Computed values

- NaLi₂Mn(CO₃)(PO₄) [P1̄]: r2SCAN+U mean electron mass 0.65 m_e
- KThSb2Se6 [P21/c]: r2SCAN+rVV10 mean electron mass 0.50 m_e
- KTi₄Cl₁₁ [P1]: r2SCAN+U mean electron mass 2.70 m_e
- Mg2ZnGeO4 [C2/m]: WC mean electron mass 0.75 m_e
- AgCdGaF6 [P-31c]: r2SCAN meta-GGA mean electron mass 0.50 m_e
- MoW3S8 [Imm2], -1.5% uniaxial strain along [100], other dimensions held: GFN1-xTB (tight binding) mean electron mass 0.84 m_e
- Sc₄TiO₈ [C2/m]: DFT (PBEsol) (remark: doubtful) mean electron mass 3.90 m_e
- Zn₂MnTa₂O₈ [C2/c]: r2SCAN+U mean electron mass 4.60 m_e
- Ba₂BN₂H [Pnma]: r2SCAN meta-GGA mean electron mass 0.99 m_e
- CaSc₂O₄ [Pnma]: r2SCAN meta-GGA mean electron mass 1.10 m_e
- MgP₄O₁₁ [P2₁/c]: r2SCAN meta-GGA mean electron mass 0.57 m_e
- Al₄GeSnO₁₀ [Amm2]: r2SCAN meta-GGA mean electron mass 0.43 m_e
- Mn3Sb5O9I3 [P-1]: r2SCAN+U+rVV10 mean electron mass 1.60 m_e
- C23H27N3O3S [P1]: r2SCAN+rVV10 mean electron mass 1.30 m_e
- MgB₂H₆ [P1]: r2SCAN meta-GGA mean electron mass 2.20 m_e
- KGdSeS [P2/m]: r2SCAN meta-GGA (remark: doubtful) mean electron mass 0.52 m_e
- LaZrPO₆ [P312]: r2SCAN+D3(BJ)-ATM mean electron mass 0.71 m_e
- PtSe₂I₆ [P1̄]: rVV10 (remark: doubtful) mean electron mass 0.12 m_e
- ZnGa3ON3 [P1]: r2SCAN meta-GGA mean electron mass 0.19 m_e
- CdSbO₂F [P2₁/m]: r2SCAN+rVV10 mean electron mass 1.30 m_e
- Mg₄CdS₅ [I4̄m2]: r2SCAN meta-GGA mean electron mass 0.30 m_e
- Rb₂SnI₂Br₄ [I4/mmm]: r2SCAN+rVV10 mean electron mass 0.31 m_e
- C₄Cl₄S₃ [P1̄], at a pressure of 1.5 GPa: HSE06+D3(BJ) mean electron mass 1.19 m_e
- BaPd(SeO3)2 [C2/c]: r2SCAN meta-GGA mean electron mass 3.50 m_e